Q: What does r²SCAN+rVV10 give for amorphous 58SiO2-33CaO-9ZrO2 (mol%) (remark: a learned potential made the glass)?
A: The vibrational entropy S_vib at room temperature is 2.01 k_B per atom and the ZPVE is 88.5 meV/atom.

Task: estimate the r²SCAN+rVV10 result for amorphous 54SiO2-26MgO-20TiO2 (mol%) (remark: a learned potential made the glass).
Answer: vibrational entropy S_vib at room temperature 1.83 k_B per atom and ZPVE 92.0 meV/atom

Q: What does r²SCAN+rVV10 give for amorphous Al0.76Si0.24O0.861N0.506 (remark: a learned potential made the glass)?
A: The vibrational entropy S_vib at room temperature is 1.47 k_B per atom and the ZPVE is 96.6 meV/atom.

Task: estimate the r²SCAN+rVV10 result for amorphous As20Te60Se7S13 (remark: a learned potential made the glass).
Answer: vibrational entropy S_vib at room temperature 5.59 k_B per atom and ZPVE 22.0 meV/atom

Q: What does r²SCAN+rVV10 give for amorphous 78.5SnO2-11.5ZrO2-4.7In2O3-5.2ZnO (mol%) (remark: a learned potential made the glass)?
A: The vibrational entropy S_vib at room temperature is 2.37 k_B per atom and the ZPVE is 67.9 meV/atom.

Task: estimate the r²SCAN+rVV10 result for amorphous 68SnO2-14ZnO-12HfO2-6GeO2 (mol%) (remark: a learned potential made the glass).
Answer: vibrational entropy S_vib at room temperature 2.39 k_B per atom and ZPVE 68.4 meV/atom

Task: estimate the r²SCAN+rVV10 result for amorphous 96.9SiO2·3.1Al2O3 (remark: a learned potential made the glass; the cells have voids).
Answer: vibrational entropy S_vib at room temperature 1.67 k_B per atom and ZPVE 104 meV/atom

Task: estimate the r²SCAN+rVV10 result for amorphous 74.2ZrO2-12.4Al2O3-13.5TiO2 (mol%) (remark: a learned potential made the glass).
Answer: vibrational entropy S_vib at room temperature 2.07 k_B per atom and ZPVE 73.6 meV/atom

Task: estimate the r²SCAN+rVV10 result for amorphous 42.4PbO-40ZrO2-17.6Al2O3 (mol%) (remark: a learned potential made the glass).
Answer: vibrational entropy S_vib at room temperature 2.71 k_B per atom and ZPVE 65.5 meV/atom

Q: What does r²SCAN+rVV10 give for amorphous 49.3In2O3·50.7ZnO (remark: a learned potential made the glass)?
A: The vibrational entropy S_vib at room temperature is 2.79 k_B per atom and the ZPVE is 58.6 meV/atom.

Task: estimate the r²SCAN+rVV10 result for amorphous Si19B28C53 (density 2.455 g/cm³) (remark: a learned potential made the glass).
Answer: vibrational entropy S_vib at room temperature 1.007 k_B per atom and ZPVE 122 meV/atom

Q: What does r²SCAN+rVV10 give for amorphous 54.5HfO2-16.2Al2O3-13.6La2O3-15.6ZrO2 (mol%) (remark: a learned potential made the glass)?
A: The vibrational entropy S_vib at room temperature is 2.38 k_B per atom and the ZPVE is 69.1 meV/atom.

Task: estimate the DFT-r2SCAN result for amorphous Co63Nb13B24 (remark: a learned potential made the glass).
Answer: vibrational entropy S_vib at room temperature 2.96 k_B per atom and ZPVE 50.7 meV/atom

Task: estimate the r²SCAN+rVV10 result for amorphous 83.5Ga2O3·16.5MgO (remark: a learned potential made the glass).
Answer: vibrational entropy S_vib at room temperature 2.25 k_B per atom and ZPVE 71.5 meV/atom

Q: What does r²SCAN+rVV10 give for amorphous 86SnO2·7.5In2O3·6.5SiO2 (remark: a learned potential made the glass)?
A: The vibrational entropy S_vib at room temperature is 2.38 k_B per atom and the ZPVE is 69.9 meV/atom.

Task: estimate the DFT-r2SCAN result for amorphous W51Ti49 (remark: a learned potential made the glass; some cells are partly ordered).
Answer: vibrational entropy S_vib at room temperature 4.17 k_B per atom and ZPVE 30.6 meV/atom

Q: What does r²SCAN+rVV10 give for amorphous Hf0.62Si0.38O0.8N0.8 (remark: a learned potential made the glass)?
A: The vibrational entropy S_vib at room temperature is 2.10 k_B per atom and the ZPVE is 83.0 meV/atom.

Task: estimate the r²SCAN+rVV10 result for amorphous 54.1In2O3-29.4Al2O3-16.5ZnO (mol%) (remark: a learned potential made the glass).
Answer: vibrational entropy S_vib at room temperature 2.38 k_B per atom and ZPVE 69.7 meV/atom

Task: estimate the r²SCAN+rVV10 result for amorphous Si70Ba20La10 oxynitride with 16% N (remark: a learned potential made the glass).
Answer: vibrational entropy S_vib at room temperature 2.12 k_B per atom and ZPVE 90.4 meV/atom

Q: What does r²SCAN+rVV10 give for amorphous 67.1SiO2-9.2P2O5-17.3TiO2-6.4B2O3 (mol%) (remark: a learned potential made the glass; the cells have voids)?
A: The vibrational entropy S_vib at room temperature is 1.78 k_B per atom and the ZPVE is 104 meV/atom.

Task: estimate the r²SCAN+rVV10 result for amorphous 33.3La2O3-53.3ZrO2-13.3HfO2 (mol%) (remark: a learned potential made the glass).
Answer: vibrational entropy S_vib at room temperature 2.74 k_B per atom and ZPVE 58.3 meV/atom

Q: What does r²SCAN+rVV10 give for amorphous Si66C8N26 (density 2.588 g/cm³) (remark: a learned potential made the glass)?
A: The vibrational entropy S_vib at room temperature is 1.77 k_B per atom and the ZPVE is 85.2 meV/atom.

Q: What does r²SCAN+rVV10 give for amorphous 36.9Ta2O5-29.8TiO2-28.4GeO2-5Nb2O5 (mol%) (remark: a learned potential made the glass)?
A: The vibrational entropy S_vib at room temperature is 2.35 k_B per atom and the ZPVE is 74.0 meV/atom.

Q: What does r²SCAN+rVV10 give for amorphous B57Li35Al8 oxide (remark: a learned potential made the glass)?
A: The vibrational entropy S_vib at room temperature is 1.62 k_B per atom and the ZPVE is 113 meV/atom.

Q: What does r²SCAN+rVV10 give for amorphous Ti48Lu40Zr12 oxide (remark: a learned potential made the glass)?
A: The vibrational entropy S_vib at room temperature is 2.36 k_B per atom and the ZPVE is 68.5 meV/atom.

Task: estimate the DFT-r2SCAN result for amorphous Fe66Hf16B18 (remark: a learned potential made the glass).
Answer: vibrational entropy S_vib at room temperature 3.33 k_B per atom and ZPVE 45.1 meV/atom

Task: estimate the r²SCAN+rVV10 result for amorphous 89.5SiO2·10.5La2O3 (remark: a learned potential made the glass).
Answer: vibrational entropy S_vib at room temperature 1.92 k_B per atom and ZPVE 96.0 meV/atom

Task: estimate the r²SCAN+rVV10 result for amorphous Sn15Ge50Sb5Te30 (remark: a learned potential made the glass).
Answer: vibrational entropy S_vib at room temperature 5.17 k_B per atom and ZPVE 23.5 meV/atom

Task: estimate the r²SCAN+rVV10 result for amorphous As22Sb22Te32Se24 (remark: a learned potential made the glass).
Answer: vibrational entropy S_vib at room temperature 5.58 k_B per atom and ZPVE 20.9 meV/atom

Q: What does r²SCAN+rVV10 give for amorphous Sb16Te64Se20 (remark: a learned potential made the glass)?
A: The vibrational entropy S_vib at room temperature is 6.01 k_B per atom and the ZPVE is 17.5 meV/atom.

Q: What does r²SCAN+rVV10 give for amorphous 56.5BaO-30.5HfO2-13Ta2O5 (mol%) (remark: a learned potential made the glass)?
A: The vibrational entropy S_vib at room temperature is 3.12 k_B per atom and the ZPVE is 57.4 meV/atom.

Task: estimate the r²SCAN+rVV10 result for amorphous Si36B21N16H27 (density 2.011 g/cm³) (remark: a learned potential made the glass).
Answer: vibrational entropy S_vib at room temperature 1.42 k_B per atom and ZPVE 135 meV/atom